Simulation summary

* B2 Mg1 O6 Zr1 (R-3), temperature: 300, mass of: Zr, mass: 24.3: Boltzmann equation in r²SCAN, with Zr's mass set to 24.3 share of the lattice thermal conductivity that is tunnelling between modes at 300 K by the Boltzmann equation in r2SCAN, with one element's mass changed 2.66 %, share of the heat-carrying phonons' scattering that is by four-phonon collisions at 300 K by the Boltzmann equation in r2SCAN, with one element's mass changed 5.6 %, free path beyond which half of the heat is carried at 300 K by the Boltzmann equation in r2SCAN, with one element's mass changed 25.2 nm, lattice thermal conductivity along a at 300 K by the Boltzmann equation in r2SCAN, with one element's mass changed 15.02 W/(m K), lattice thermal conductivity along b at 300 K by the Boltzmann equation in r2SCAN, with one element's mass changed 15.02 W/(m K), lattice thermal conductivity along c at 300 K by the Boltzmann equation in r2SCAN, with one element's mass changed 11.89 W/(m K)
* O6 Ta2 Yb1 (Pnma), temperature: 300, mass of: Yb, mass: 87.6: Boltzmann equation in r²SCAN, with Yb's mass set to 87.6 share of the lattice thermal conductivity that is tunnelling between modes at 300 K by the Boltzmann equation in r2SCAN, with one element's mass changed 7.64 %, share of the heat-carrying phonons' scattering that is by four-phonon collisions at 300 K by the Boltzmann equation in r2SCAN, with one element's mass changed 4.1 %, free path beyond which half of the heat is carried at 300 K by the Boltzmann equation in r2SCAN, with one element's mass changed 26.8 nm, lattice thermal conductivity along a at 300 K by the Boltzmann equation in r2SCAN, with one element's mass changed 4.87 W/(m K), lattice thermal conductivity along b at 300 K by the Boltzmann equation in r2SCAN, with one element's mass changed 9.41 W/(m K), lattice thermal conductivity along c at 300 K by the Boltzmann equation in r2SCAN, with one element's mass changed 4.93 W/(m K)
* Sr2GeSe2S2 (Ama2), temperature: 300, mass of: S, mass: 79.0: Boltzmann equation in r²SCAN, with S's mass set to 79 share of the lattice thermal conductivity that is tunnelling between modes at 300 K by the Boltzmann equation in r2SCAN, with one element's mass changed 17.43 %, share of the heat-carrying phonons' scattering that is by four-phonon collisions at 300 K by the Boltzmann equation in r2SCAN, with one element's mass changed 9.3 %, free path beyond which half of the heat is carried at 300 K by the Boltzmann equation in r2SCAN, with one element's mass changed 14.9 nm, lattice thermal conductivity along a at 300 K by the Boltzmann equation in r2SCAN, with one element's mass changed 0.87 W/(m K), lattice thermal conductivity along b at 300 K by the Boltzmann equation in r2SCAN, with one element's mass changed 0.84 W/(m K), lattice thermal conductivity along c at 300 K by the Boltzmann equation in r2SCAN, with one element's mass changed 0.88 W/(m K)
* Au1 Cd1 Cu1 Si1 Te4 (I-4), temperature: 300, mass of: Au, mass: 107.9: Boltzmann equation in r²SCAN+rVV10, with Au's mass set to 107.9 share of the lattice thermal conductivity that is tunnelling between modes at 300 K by the Boltzmann equation in r2SCAN, with one element's mass changed 15.40 %, share of the heat-carrying phonons' scattering that is by four-phonon collisions at 300 K by the Boltzmann equation in r2SCAN, with one element's mass changed 28.5 %, free path beyond which half of the heat is carried at 300 K by the Boltzmann equation in r2SCAN, with one element's mass changed 11.2 nm, lattice thermal conductivity along a at 300 K by the Boltzmann equation in r2SCAN, with one element's mass changed 0.78 W/(m K), lattice thermal conductivity along b at 300 K by the Boltzmann equation in r2SCAN, with one element's mass changed 0.78 W/(m K), lattice thermal conductivity along c at 300 K by the Boltzmann equation in r2SCAN, with one element's mass changed 0.59 W/(m K)
* Ge1 Na2 O3 (Cmc21), temperature: 300, mass of: Na, mass: 6.9: Boltzmann equation in r²SCAN, with Na's mass set to 6.9 share of the lattice thermal conductivity that is tunnelling between modes at 300 K by the Boltzmann equation in r2SCAN, with one element's mass changed 4.98 %, share of the heat-carrying phonons' scattering that is by four-phonon collisions at 300 K by the Boltzmann equation in r2SCAN, with one element's mass changed 11.0 %, free path beyond which half of the heat is carried at 300 K by the Boltzmann equation in r2SCAN, with one element's mass changed 37.5 nm, lattice thermal conductivity along a at 300 K by the Boltzmann equation in r2SCAN, with one element's mass changed 6.21 W/(m K), lattice thermal conductivity along b at 300 K by the Boltzmann equation in r2SCAN, with one element's mass changed 6.35 W/(m K), lattice thermal conductivity along c at 300 K by the Boltzmann equation in r2SCAN, with one element's mass changed 8.34 W/(m K)
* Ag2 Ge1 Hg1 Te4 (I-4), temperature: 300, grain: 20, mass of: Hg, mass: 112.4: Boltzmann equation in r²SCAN+rVV10, with Hg's mass set to 112.4 share of the lattice thermal conductivity that is tunnelling between modes at 300 K by the Boltzmann equation in r2SCAN, with one element's mass changed 22.23 %, share of the heat-carrying phonons' scattering that is by four-phonon collisions at 300 K by the Boltzmann equation in r2SCAN, with one element's mass changed 33.5 %, free path beyond which half of the heat is carried at 300 K by the Boltzmann equation in r2SCAN, with one element's mass changed 6.6 nm, lattice thermal conductivity along a at 300 K by the Boltzmann equation in r2SCAN, with one element's mass changed 0.53 W/(m K), lattice thermal conductivity along b at 300 K by the Boltzmann equation in r2SCAN, with one element's mass changed 0.53 W/(m K), lattice thermal conductivity along c at 300 K by the Boltzmann equation in r2SCAN, with one element's mass changed 0.43 W/(m K)
* MgZr4N6 (C2/m), temperature: 300, mass of: Mg, mass: 1.0: Boltzmann equation in r²SCAN, with Mg's mass set to 1 share of the lattice thermal conductivity that is tunnelling between modes at 300 K by the Boltzmann equation in r2SCAN, with one element's mass changed 6.84 %, share of the heat-carrying phonons' scattering that is by four-phonon collisions at 300 K by the Boltzmann equation in r2SCAN, with one element's mass changed 11.6 %, free path beyond which half of the heat is carried at 300 K by the Boltzmann equation in r2SCAN, with one element's mass changed 52.5 nm, lattice thermal conductivity along a at 300 K by the Boltzmann equation in r2SCAN, with one element's mass changed 7.90 W/(m K), lattice thermal conductivity along b at 300 K by the Boltzmann equation in r2SCAN, with one element's mass changed 5.92 W/(m K), lattice thermal conductivity along c at 300 K by the Boltzmann equation in r2SCAN, with one element's mass changed 7.75 W/(m K)